When Zn₂BaGe₂ in P4/nmm is calculated with r2SCAN, the volume of the conventional unit cell (Z = 2) is 215.8 Å³ and the volume per atom is 21.58 Å³.
When WNiF₆ in R-3 is calculated with PW91 (remark: doubtful), the unit cell volume (hexagonal axes) is 327.5 Å³ and the number of atoms in the cell is 24.
When Cu₅Mg₃ in C222 is calculated with PET-OMAD-S (machine-learned potential), the volume of the conventional unit cell is 221.2 Å³, the number of formula units Z is 2 and the volume per atom is 13.83 Å³.
We ran r2SCAN on ThCuNTe in P4/nmm and found that its cell volume V (8 atoms) is 162.6 Å³.
We ran HSE06 on Al₄GaAs₅ in I-4m2 and found that its volume of the unit cell is 457.2 Å³ and its number of formula units Z is 2.
When AgNiSr in P2₁/m is calculated with r2SCAN, the volume of the conventional unit cell is 721.2 Å³, the number of atoms in the cell is 30 and the volume per atom is 24.04 Å³.
When NaRhS₂O₈ in C2/m is calculated with r²SCAN+rVV10, the volume of the conventional unit cell is 282.2 Å³ and the number of atoms in the cell is 24.
We ran MACE-MPA-0 (machine-learned potential) on ordered Ga₀.₇₅Al₀.₂₅Sb in Amm2 and found that its unit cell volume (16 atoms) is 477.4 Å³.
When TiZrC₂ in C2/m is calculated with PBEsol, the cell volume V is 182.1 Å³ and the number of formula units Z is 4.
We ran PET-OMat-S (machine-learned potential) on Sr2TiHfO6 in P4/mmm and found that its unit cell volume is 132.7 Å³, its number of formula units Z is 1 and its volume per atom is 13.27 Å³.
We ran PET-OMat-S (machine-learned potential) on SrLaPd2Sb2 in P-3m1 and found that its unit cell volume is 160.7 Å³ and its number of atoms in the cell is 6.
We ran HSE06 on AlInSrS₄ in P4/nbm and found that its volume of the conventional unit cell is 358.3 Å³ and its number of atoms in the cell is 14.
When RbScTe2 in P63/mmc is calculated with r²SCAN+rVV10, the unit-cell volume (8 atoms) is 268.6 Å³.
When PtRuMoTi in Ama2 is calculated with SG4, the cell volume (Z = 4) is 236.5 Å³.
We ran r2SCAN on Hf3Te in Pm-3m and found that its unit-cell volume is 85.24 Å³ and its number of atoms in the cell is 4.
When Li₂GeTe₃ in Imm2 is calculated with PET-OMAD-S+D3(BJ) (machine-learned potential), the unit cell volume is 332.9 Å³, the number of atoms in the cell is 12 and the volume per atom is 27.74 Å³.
We ran r2SCAN on AgTi₂ in I4/mmm and found that its conventional cell volume (6 atoms) is 102.5 Å³.
We ran HISS on Ga₅P₄Bi in R3m and found that its volume of the conventional unit cell (hexagonal axes, Z = 3) is 658.2 Å³.
When AgCa in P6₃/mmc is calculated with r2SCAN, the volume of the unit cell (12 atoms) is 341.5 Å³ and the volume per atom is 28.46 Å³.
We ran r2SCAN on Pt₂BaAs₂ in C2/m and found that its conventional cell volume is 229.3 Å³ and its number of formula units Z is 2.
We ran mBEEF on PtPbO₄ in Cmmm and found that its conventional cell volume (Z = 2) is 150.6 Å³.
We ran PET-OMAD-S (machine-learned potential) on AgPt₂Pd₂Sr in Imm2 and found that its unit cell volume is 214.9 Å³ and its number of formula units Z is 2.
When W4Mn3Cr5Ge2Si2 in Fmm2 is calculated with r²SCAN+rVV10, the volume of the conventional unit cell (64 atoms) is 839.7 Å³.
We ran PBE+D3(BJ) on Ca₂TeSe in P4/mmm and found that its unit-cell volume is 454.8 Å³ and its number of formula units Z is 4.